Calculated properties

Crystal	Symmetry	Theory	Result
orthorhombic Y2Pt4Ga3	Cmce, no. 64	DFT-r2SCAN	Vzz(Y) 3.36 ×10²¹ V/m²; Y-site field-gradient asymmetry parameter 0.17
tetragonal SrLaMnWO6	I-4, no. 82	r2SCAN+U	Vzz(Sr) -8.88 ×10²¹ V/m²; Sr-site field-gradient asymmetry parameter 0.00; absolute value of the nuclear quadrupole coupling constant of strontium 65.5 MHz; highest Sr NQR frequency 10.9 MHz; Vzz(La) -25.5 ×10²¹ V/m²; La-site field-gradient asymmetry parameter 0.00
PaPd6Cu	P4/mmm	DFT-r2SCAN	Vzz(Cu) 0.17 ×10²¹ V/m²; Cu-site field-gradient asymmetry parameter 0.00; absolute value of the nuclear quadrupole coupling constant of copper 0.929 MHz; highest Cu NQR frequency 0.464 MHz
monoclinic Sc6GeSi2S3	C2/m, no. 12	DFT-r2SCAN	Vzz(Ge) -3.84 ×10²¹ V/m²; Ge-site field-gradient asymmetry parameter 0.15; absolute value of the nuclear quadrupole coupling constant of germanium 18.2 MHz; highest Ge NQR frequency 3.03 MHz; Vzz(Si) -1.39 ×10²¹ V/m²; Si-site field-gradient asymmetry parameter 0.07
rhombohedral Zn12InAl6	R-3m, no. 166	DFT-r2SCAN	Vzz(In) -25.6 ×10²¹ V/m²; In-site field-gradient asymmetry parameter 0.00; absolute value of the nuclear quadrupole coupling constant of indium 478 MHz; highest In NQR frequency 79.6 MHz; Vzz(Al) -0.65 ×10²¹ V/m²; Al-site field-gradient asymmetry parameter 0.90
triclinic BaHgSn2Cl8	P-1, no. 2	r2SCAN+rVV10	Vzz(Ba) -9.98 ×10²¹ V/m²; Ba-site field-gradient asymmetry parameter 0.86; absolute value of the nuclear quadrupole coupling constant of barium 57.0 MHz; highest Ba NQR frequency 31.8 MHz; Vzz(Sn) -13.3 ×10²¹ V/m²; Sn-site field-gradient asymmetry parameter 0.23
orthorhombic Zr3NiN	Cmcm, no. 63	DFT-r2SCAN	Vzz(Ni) -4.26 ×10²¹ V/m²; Ni-site field-gradient asymmetry parameter 0.85; absolute value of the nuclear quadrupole coupling constant of nickel 16.7 MHz; highest Ni NQR frequency 9.29 MHz; Vzz(N) -0.43 ×10²¹ V/m²; N-site field-gradient asymmetry parameter 0.77
LaTaN2	R-3m	DFT-r2SCAN	Vzz(La) -25.4 ×10²¹ V/m²; La-site field-gradient asymmetry parameter 0.00; absolute value of the nuclear quadrupole coupling constant of lanthanum 126 MHz; highest La NQR frequency 27.1 MHz; Vzz(Ta) 0.25 ×10²¹ V/m²; Ta-site field-gradient asymmetry parameter 0.00